Simulation summary

Sc₆As₄TeS (C2/m, No. 12); r²SCAN+SOC; unit cell volume (24 atoms): 499.8 Å³
La₂RhZn₆ (P3̄m1, No. 164); r2SCAN; unit cell volume (9 atoms): 172.4 Å³; volume per atom: 19.16 Å³
Hg₂Cd (I4/mmm, No. 139); rev-vdW-DF2; cell volume (6 atoms): 149.5 Å³
AlB₃N₂As₂ (R3m, No. 160); MACE-MPA-0 (machine-learned potential); conventional cell volume (hexagonal axes): 268.1 Å³; number of atoms in the cell: 24
Y₃AlSb₄ (P3m1, No. 156); r²SCAN+rVV10; unit cell volume (80 atoms): 2358 Å³
Ta₁₀W₈CoRu (I4/mmm, No. 139); SevenNet-l3i5 (machine-learned potential); unit cell volume: 667.3 Å³; number of formula units Z: 2
ScIn₃O₆ (R3, No. 146); LDA; volume of the unit cell (hexagonal axes): 364.9 Å³; number of formula units Z: 3; volume per atom: 12.16 Å³
VMoCr₂C₂ (Pm, No. 6); SevenNet-l3i5 (machine-learned potential); unit cell volume: 65.63 Å³; number of atoms in the cell: 6